DFT results

## AgAsSe [P-3m1, #164]
PBEsol results
isotropically averaged Drude plasma energy: 2.731 eV
in-plane Drude plasma frequency: 3.056 eV
Drude plasma energy ħω_p along the c axis: 1.921 eV
orientationally averaged ρλ figure of merit: 27.54 10⁻¹⁶ Ω m²
product of resistivity and electron mean free path in the ab plane: 23.38 10⁻¹⁶ Ω m²
ρ0 × λ (∥ c): 42.74 10⁻¹⁶ Ω m²